Simulation summary

## GaAlP2 [P3m1, no. 156], (11-20)-oriented surface, film thickness 9.7 Å
revPBE+D3(BJ) results
remark: doubtful: it includes the strain energy of another functional's geometry
surface energy per unit area: 1.11 J m⁻²

## InGa2Al2Sb5 [R3m], (11-20) surface, 8.9 Å film
PBE+D3 results
remark: doubtful: it includes the strain energy of another functional's geometry
surface energy per unit area: 0.62 J m⁻²

## γ-SnF2 [P41212, no. 92], (1 0 1)-oriented surface, film thickness 8.6 Å
LDA results
remark: doubtful: it includes the strain energy of another functional's geometry
surface energy per unit area: 0.23 J m⁻²

## ZrCu2Cd [Fm-3m, no. 225], (1 1 1)-oriented surface
r²SCAN results
surface energy per unit area: 1.73 J m⁻²